## C24H14O4 (P-1)
r2SCAN+rVV10 results
E_form: -0.12 eV atom⁻¹

## Ni2CoS4 (Imma)
DFT (r2SCAN) results
worst-axis resistivity scaling figure of merit ρ0 × λ: 20.1 ×10⁻¹⁶ Ω m²

## Hf2ON2 (P1)
DFT (r2SCAN) results
shear modulus: 108 GPa
Young's modulus (Y): 280 GPa
Poisson's coefficient ν: 0.29
density: 10.5 g/cm³
B: 224 GPa
universal anisotropy index (5G_V/GR + KV/KR − 6): 0.02

## sodium vanadium oxide Na2V3O7 (P-3)
hybrid DFT (HSE06) results
calculated minimum direct energy gap: 3.71 eV

## scandium zinc carbide Sc3ZnC4 (Immm)
DFT (r2SCAN) results
real permittivity ε′ at 633 nm: 3.3
absorptive part ε2 of the complex permittivity for 633 nm light: 11

## ZrRh4Pt7 (P-1)
DFT (r2SCAN) results
4d-projected local density of states at the Fermi level per eV per zirconium atom: 0.23
4d-projected local density of states at the Fermi level per eV per rhodium atom: 1.73
5d-projected local density of states at the Fermi level per eV per platinum atom: 0.98

## Zr2IClBr4 (Cm), Cm ordering, 33% unlike pairs
rev-vdW-DF2 results
remark: doubtful: it relaxed to a cell whose proportions differ from the given one's by over 8%
relative energy E_rel (reference: Amm2 ordering): 2.297 meV per atom

## cesium potassium lithium phosphide CsKLiP (R3m)
DFT (PBEsol) results
calculated E_gap: 0.00 eV

## barium lanthanum zirconium oxide Ba2LaZrO6 (C2/m), uniaxially strained by -0.8% along [010]
TPSS results
mean density of states in a window of roughly ±0.2 eV centred on EF: 1.061 states/eV per atom

## tetragonal LaOF(101) deposited on cubic Mo(110)
r2SCAN+rVV10 results
remark: this method missed its lab check
film's through-thickness static dielectric constant κ: 13.7

## La-Pd-Al-Sn compound La2Pd4AlSn (P-3m1)
DFT (r2SCAN) results
remark: metallic, and in good metals electrons carry most of the heat
bulk/shear modulus ratio: 2.96
longitudinal sound velocity: 3.97 km/s
transverse acoustic velocity: 1.91 km/s
Debye velocity: 2.15 km/s
ΘD: 230 K
minimal lattice thermal conductivity (k_min): 0.56 W/mK

## 8H-zinc(II) sulfide, Ru_Zn (site 2 of 4), substitution level 1/24
rMS-RPBEl results
total magnetic moment per cell: 2 μB
highest spin magnetic moment among all atomic sites: 1.340 μB

## strontium copper antimonide SrCuSb2 (P4/nmm)
r2SCAN+rVV10 results
unscreened Drude plasma frequency ħω_p: 4.92 eV
unscreened plasma energy (minimum over polarisation directions): 1.83 eV
lowest plasmon energy: 2.48 eV
photon-energy span of the clear window above the plasmon: 0.00 eV
−ε′/ε″ (633 nm): 0.29
solar absorptance of an opaque sample: 41 %

## rubidium metaborate (R-3c)
r2SCAN shifted to the HSE06 gap results
energy at which direct absorption first reaches 1 per micrometre: 6.44 eV
calculated onset energy in excess of the band gap Eg: 0.71 eV
energy at which direct absorption first reaches 10 per micrometre: 8.36 eV
α_direct at λ = 589 nm: 0.00 per μm
ideal solar cell efficiency for a 0.5 μm thick absorber with direct absorption only: 0.0 %

## Al0.9Mg0.1O1.45/4H-SiC interface
dielectric-dependent PBE0 results
remark: a learned potential made the glass
calculated gate dielectric bandgap: 7.085 eV

## cubic diamond (carbon), (V_C–Al_C) defect complex
hybrid DFT (HSE06) results
remark: Al_C–v_C(-3) may not be converged
Eb (positive = bound) for Al_C (q = -1) + V_C (q = -2) → (Al_C–V_C) (q = -3): 7.30 eV

## LuYH4S4Cl2 (Pm)
DFT (PBEsol) results
CBM effective mass: 0.69 m0

## ScRbSeS (Pm), SL with (m, n) = (1, 1)
PBEsol0 results
calculated E_gap: 3.18 eV

## NaV3Cl8 (R-3m)
hybrid DFT (HSE06) results
calculated E_gap: 0.00 eV

## GaP (F-43m), Ru migration by the interstitial mechanism, zinc-blende, charge +2
hybrid DFT (HSE06) results
remark: At the highest saddle the closed shell isn't the lowest electronic state; If the spin changes on the way, to 2 unpaired electrons, the barrier in r2SCAN in the smaller cell could be as low as 1.57 eV
three-dimensional migration energy: 1.91 eV

## ZnSr2GeSi2 (P63/mmc)
DFT (r2SCAN) results
4d-projected local density of states at the Fermi level per eV per strontium atom: 0.31
3d-projected local density of states at the Fermi level per eV per zinc atom: 0.017
4s-projected local density of states at the Fermi level per eV per germanium atom: 0.008
4p-projected local density of states at the Fermi level per eV per germanium atom: 0.37
3p-projected local density of states at the Fermi level per eV per silicon atom: 0.28

## Mg-Ti-Al compound Mg2TiAl5 (I4/mmm)
DFT (r2SCAN) results
avg. Bader vol. (Mg): 6.6 Å3
avg. Bader vol. (Ti): 12.4 Å3
avg. Bader vol. (Al): 22.1 Å3

## Heusler VCo2Si
DFT (r2SCAN) results
first moment of the normalized cobalt partial phonon density of states: 209 cm-1
first moment of the normalized vanadium partial phonon density of states: 252 cm-1
first moment of the normalized silicon partial phonon density of states: 311 cm-1

## cesium lanthanum zinc telluride CsLaZnTe3 (Cmcm)
the study of doping limits (r2SCAN, against HSE06's band edges) results
n-type doping limit below the conduction band minimum: 0.35 eV
p-type Fermi level limit above Ev: 0.00 eV
max(n-type doping limit below CBM, p-type doping limit above VBM): 0.35 eV